DFT results

1. FISr [Pnma]: DFT-r2SCAN total magnetic moment 0.00 μB per formula unit
2. Mn4Ni3Cu3Al2 [P-6m2]: DFT-r2SCAN magnetic moment 0.00 μB/formula unit